DFT results

- LaPdGa5 (space group P4/mmm, tetragonal): r2SCAN CIE 1976 lightness 86, CIELAB a* 0.00, yellowness (b*) 3, C* 3
- WMoIrNi (space group Pmmm): PBEsol average volume per atom 14 Å^3/atom
- Y2Ag2Te3Se (space group Cm): r²SCAN+rVV10 mean Bader charge on silver atoms 0.15 e, mean Bader charge on yttrium atoms 1.89 e, mean Bader charge on tellurium atoms -0.97 e, mean Bader charge on selenium atoms -1.17 e
- Rb2Pu3IrO12 (space group C2, monoclinic): r2SCAN magnetic polarization J 0.19 T, spin polarisation P(EF) 100 %
- AuSe (space group I4/m, tetragonal): r²SCAN+rVV10 Fermi-level DOS including spin-orbit effects 0.26 per eV per atom
- La3Mg3PtIn2 (space group P-62m, hexagonal): r2SCAN average interband dielectric loss factor ε″ over the 800–2500 nm band 33
- VNi3(001) [I4/mmm] on top of PbClF(001) [P4/nmm]: r²SCAN+rVV10 minimum interfacial distance 2.18 Å, interface dipole barrier 0.06 eV
- La8IrCu2 (space group C2/m, monoclinic): r2SCAN ε″ (interband, 0.5 eV) 80, ε″ (interband, 0.75 eV) 60, ε″ (interband, 1 eV) 50, ε″ (interband, 1.25 eV) 43, ε″ (interband, 1.5 eV) 35, ε″ (interband, 2 eV) 22
- CaCuZnAl (space group R3m), (11-20) surface, 8.5 Å film: PET-OMAD-S (machine-learned potential) E_surf 1.1 J/m2
- C10H17Cl4N3V (space group P-1, triclinic): r²SCAN+rVV10 average QTAIM atomic volume of N 12.1 Å³, average QTAIM atomic volume of H 6.3 Å³, average QTAIM atomic volume of V 9.1 Å³, average QTAIM atomic volume of C 9.9 Å³, average QTAIM atomic volume of Cl 31.3 Å³
- CaPdAl6 (space group P4/mmm, tetragonal), -1.6% equibiaxial strain in (001): HSE06 average volume per atom 19 Å^3/atom
- PHF4 (space group Cmcm, orthorhombic): r²SCAN+rVV10 theoretical bandgap 8.6 eV